Simulation summary

Q: What does r2SCAN+rVV10 give for a-Al0.52Si0.48O1.74 (remark: a learned potential made the glass)?
A: The harmonic heat capacity (500 K) is 0.992 J/(g K) and the harmonic heat capacity (600 K) is 1.05 J/(g K).

Q: What does DFT (r2SCAN) give for monoclinic MoErO4F [No. 14]?
A: The elastic constant (C11) is 160 GPa, the elastic constant (C12) is 70.2 GPa, the elastic constant (C13) is 66.2 GPa, the elastic constant (C22) is 153 GPa, the elastic constant (C23) is 64.2 GPa and the elastic constant (C33) is 167 GPa.

Task: estimate the DFT (r2SCAN) result for trigonal intermetallic Sc3PtCu2 [No. 164].
Answer: formation energy -0.65 eV per atom

Q: What does r2SCAN+U give for trigonal CrTmTeO6 [No. 163] (evaluated at temperature T = 300 K)?
A: The lattice thermal conductivity is 13 W/(m K), the isotopically pure lattice thermal conductivity is 13 W/(m K), the lattice thermal conductivity in 100 nm grains is 7.6 W/(m K), the lattice thermal diffusivity is 5.2 mm²/s, the isochoric heat capacity is 2.52 MJ/(m³ K) and the heat capacity weighted anharmonic linewidth percent of frequency is 0.74.

Task: estimate the SevenNet-l3i5 (machine-learned potential) result for tetragonal intermetallic CoNi2Cu [No. 139].
Answer: volume 11.0 Å³ per atom

Q: What does DFT (r2SCAN) give for tetragonal intermetallic YPt2Al2 [No. 139]?
A: The plasma frequency is 6.18 eV, the rms Fermi velocity is 7.36 ×10⁵ m/s, the resistivity times mean free path is 9.78 ×10⁻¹⁶ Ω m², the lowest plasma frequency is 5.02 eV, the highest plasma frequency is 6.68 eV and the resistivity times mean free path along best axis is 8.15 ×10⁻¹⁶ Ω m².

Task: estimate the r2SCAN+rVV10 shifted to the HSE06 gap result for C14H14Cl2CuN2O [P21].
Answer: refractive index at long wavelengths 1.79, electronic permittivity 3.21, refractive index at 589 nm 1.84, birefringence at long wavelengths 0.296, birefringence at 589 nm 0.330 and Abbe number 22

Q: What does DFT (r2SCAN) give for orthorhombic lanthanum ruthenium silicide (La2Ru5Si4) [No. 69]?
A: The interband ε2 (3 eV) is 12 and the interband ε2 (5 eV) is 7.6.

Q: What does a dielectric-dependent hybrid with spin–orbit coupling give for β-In0.5Al0.5GaO3/β-In0.5Al1.5O3, coherently strained to (−201)-oriented β-In0.5Al0.5GaO3 (remark: this method failed a lab check: barrier for holes)?
A: The hole barrier from the first layer into the second is 0.506 eV.

Q: What does DFT (r2SCAN) give for LaPtCuIn5 [Imm2]?
A: The states at Fermi level with spin-orbit coupling is 0.33 per eV per atom.

Task: estimate the DFT (r2SCAN) result for rhombohedral intermetallic Sr6Mg7 [No. 166].
Answer: shear modulus 11.3 GPa, Young's modulus 28.9 GPa, Poisson ratio 0.28, density 2.48 g/cm³, hydrostatic bulk modulus 21.6 GPa and universal anisotropy index 0.33

Task: estimate the rev-vdW-DF2 result for trigonal V2Mo2STe7 [No. 156] (uniaxial strain ∥ [0001]: +1%).
Answer: net magnetic moment 0.13 μB per atom

Task: estimate the DFT (r2SCAN) result for monoclinic barium lanthanum fluoride (BaLa2F8) [No. 12].
Answer: field gradient Vzz (Ba) -27.6 ×10²¹ V/m², field gradient's asymmetry (Ba) 0.15, quadrupole coupling size (Ba) 157 MHz, highest NQR line (Ba) 78.9 MHz, field gradient Vzz (La) -7.40 ×10²¹ V/m² and field gradient's asymmetry (La) 0.03

Q: What does r2SCAN+rVV10 give for trigonal MgSb4Te7 [No. 164]?
A: The mean on site force constant (Mg) is 46 N/m, the mean on site force constant (Sb) is 71 N/m and the mean on site force constant (Te) is 67 N/m.

Task: estimate the DFT (r2SCAN) result for SmAlGe [I41md].
Answer: absorption of a small sphere in water (400 to 700 nm) 15 μm²/μm³ and absorption of a small sphere in water (700 to 1350 nm) 4.8 μm²/μm³

Task: estimate the hybrid DFT (HSE06) result for Ca2Ti2SnSiO10 [C2] (+2.25% biaxial strain in the (010) plane).
Answer: lattice constant a 6.939 Å, lattice constant b 8.762 Å, lattice constant c 7.407 Å, density 3.918 g/cm³, mean distance to the nearest neighbour 1.875 Å and shortest distance from Sn to its first shell of neighbours 1.919 Å